Calculated properties

We ran PET-OMAD-S (machine-learned potential) on cubic In3GaAs4 (indium gallium arsenide) (P-43m) and found that its unit-cell volume is 214.6 Å³ and its number of formula units Z is 1.

We ran r2SCAN-L on trigonal NbWSi2C4 (P3m1) and found that its unit-cell volume (Z = 1) is 95.13 Å³.

We ran GFN1-xTB (tight binding) on orthorhombic WMo2VS8 (tungsten molybdenum vanadium sulfide) (Imm2) (remark: doubtful: it relaxed to a cell whose proportions differ from the given one's by over 8%) and found that its unit-cell volume is 406.6 Å³, its number of atoms in the cell is 24 and its volume per atom is 16.94 Å³.

We ran SevenNet-0 (machine-learned potential) on orthorhombic ZnB4Ge (Pmmm) (remark: doubtful: it relaxed to a cell whose proportions differ from the given one's by over 8%) and found that its unit-cell volume is 61.60 Å³ and its number of atoms in the cell is 6.